- LiSrB2 [P4/mmm]: r2SCAN+rVV10 magnetic moment 0.00 μB per formula unit
- Ni8Ga [I4/mmm]: HSE06 hybrid DFT magnetic moment 5.71 μB per formula unit
- CrZnP2 [P63/mmc]: r2SCAN meta-GGA magnetic moment 0.00 μB per formula unit
- MoRuGe [Pnma]: r2SCAN meta-GGA magnetic moment 0.00 μB per formula unit
- FeB-type titanium monoboride: r2SCAN meta-GGA magnetic moment 0.00 μB per formula unit
- Ba3GeO4 [P-4]: r2SCAN meta-GGA magnetic moment 0.00 μB per formula unit
- Rb2UPuO6 [Fm-3m]: r2SCAN meta-GGA magnetic moment 4.0 μB per formula unit
- Ti5VCrBi [R3m]: GGA-PBEsol magnetic moment 0.99 μB per formula unit
- MnGeO3 [C2/c]: HSE06 hybrid DFT (remark: not the ground state) magnetic moment 5.0 μB per formula unit
- KH3F4 [R-3c]: r2SCAN meta-GGA magnetic moment 0.00 μB per formula unit
- TiCoAl2 [Fm-3m]: r2SCAN meta-GGA (remark: another spin order may be lower) magnetic moment 1.63 μB per formula unit
- LiAgF3 [Cc]: r2SCAN+rVV10 magnetic moment 0.00 μB per formula unit
- Sc3Co2Sn [P-4m2]: r2SCAN meta-GGA magnetic moment 0.00 μB per formula unit
- Cu4Al7SiO16 [P2/m]: r2SCAN+U (remark: the magnetic order is undecided) magnetic moment 3.00 μB per formula unit
- molybdenum trifluoride [Pm-3m]: HSE06 hybrid DFT magnetic moment 0.00 μB per formula unit
- Mn2SnF6 [P-31m]: HSE03 (remark: other calculations of this phase find no net moment) magnetic moment 10.00 μB per formula unit
- Ba3CdNb2O9 [P-3c1]: r2SCAN meta-GGA magnetic moment 0.00 μB per formula unit
- Li2NiN [P-3m1]: r2SCAN meta-GGA magnetic moment 0.00 μB per formula unit
- ThMn12-type LuTiFe11 [Imm2]: GGA-PBE (remark: another spin order may be lower) magnetic moment 21.10 μB per formula unit
- Ca2Sb2O7 [Fd-3m]: HSEsol magnetic moment 0.00 μB per formula unit
- ThAl2C2 [P63/mmc]: vdW-DF3-opt2 magnetic moment 0.00 μB per formula unit
- NaLiTa2O6 [P-31m]: r2SCAN meta-GGA magnetic moment 0.00 μB per formula unit
- LaAgV2O6 [P4/mmm]: GGA-PBE (remark: another spin order may be lower) magnetic moment 1.79 μB per formula unit
- Th6PdSi2 [I4/mcm]: r2SCAN meta-GGA magnetic moment 0.00 μB per formula unit
- Sc17CO6N10 [C2/m]: GGA-PBEsol magnetic moment 0.00 μB per formula unit
- Cs6SbTe5O11F7 [P1]: r2SCAN+rVV10 magnetic moment 0.00 μB per formula unit
- L12 Ni3Fe: r2SCAN meta-GGA magnetic moment 5.26 μB per formula unit
- In5Ga2AlAs8 [I-4m2]: HSE06 hybrid DFT magnetic moment 0.00 μB per formula unit
- BaYMn2O6 [Pmma]: GGA-PBE magnetic moment 0.00 μB per formula unit
- V2CdBr6 [C2/m]: DFT-LDA (remark: not the ground state) magnetic moment 6.00 μB per formula unit
- Co4PtCu [P-6]: r2SCAN+SOC (remark: another spin order may be lower) magnetic moment 7.83 μB per formula unit
- Zr3B2C2 [R-3m]: GGA-PBEsol magnetic moment 0.00 μB per formula unit